formula  space group  case  functional  result
LiBSiO4  I-4  pressure: 5 GPa  GGA-PBEsol  theoretical band gap 6.74 eV
rock-salt lanthanum monophosphide  Fm-3m  -1.5% uniaxial strain parallel to [001]  GGA-PBEsol  density of states within about 0.2 eV of the Fermi level 0.116 states/eV per atom; energy relative to the unstrained cell 3.425 meV/atom; uniaxial stress, positive in tension -2.793 GPa
TiCoGe  P-62m  -  GGA-PBE  net magnetic moment 0.00 μB/atom
SnSe, doped with 10^17 cm⁻³ Tl, grown at 360 °C with anion share 1  -  -  HSE (33% exact exchange) defect energies in mass action  log10 of the holes per cm³ 18.31; log10 of the compensating charge per cm³ 12.05